{"formula": "1-micrometre layer of Al3InP4 containing 1 × 10¹⁵ dopant atoms per cubic centimetre", "xc": "VASP (PBE)", "breakdown voltage (BV) [V]": 61.3, "electron ionisation threshold energy [eV]": 2.89}
{"formula": "20-µm-thick 2H-AlGaN2 drift layer doped to 2.8 × 10¹⁶ cm⁻³", "xc": "VASP (mBJ)", "breakdown voltage (BV) [V]": 3070, "peak field Epk at the breakdown voltage [MV/cm]": 5.97, "common logarithm of the tunnelling current at the onset of breakdown [A/cm²]": -5.62, "electron drift velocity at the breakdown field [10⁷ cm/s]": 0.659}
{"formula": "21 um 3C-C with 2E15/cm3 doping", "xc": "Quantum ESPRESSO (PBE)", "breakdown voltage (BV) [V]": 3710, "peak field Epk at the breakdown voltage [MV/cm]": 2.42, "hole impact ionization threshold energy [eV]": 6.30}
{"formula": "0.65-micrometre layer of Ga4As3P containing 1 × 10¹⁵ dopant atoms per cubic centimetre", "xc": "VASP (mBJ)", "breakdown voltage (BV) [V]": 27.8, "electron drift velocity at the breakdown field [10⁷ cm/s]": 0.531, "E(αp = 10⁴ cm⁻¹) [MV/cm]": 0.407}